Calculated properties

r2SCAN predicts that Li5CaLaTe2 in P4/nmm (remark: the magnetic order is undecided) has a total magnetic moment per formula unit of 0.31 μB.
r2SCAN+D4 gives orthorhombic Bi2SiO5 in #36 a net magnetic moment of 0.00 μB per formula unit.
r2SCAN gives LaReN3 in #221 a total magnetic moment per formula unit of 0.00 μB.
r2SCAN predicts that ScFeBC in #99 (remark: another spin order may be lower) has a total magnetic moment of 1.85 μB per formula unit.
HISS predicts that Ba2EuCu6Al3 in C2/m (remark: another spin order may be lower) has a total magnetic moment of 8.15 μB/formula unit.
r2SCAN predicts that SrLa2ZnO5 in C2/m has a total spin moment per formula unit of 0.00 μB.
HSE06 predicts that Ba6Sr3Pb3Cu6Sn6Sb2S32 in #1 has a total magnetic moment of 0.00 μB per formula unit.
r2SCAN gives Y2AcSe4 in #63 a total spin moment of 0.00 μB per formula unit.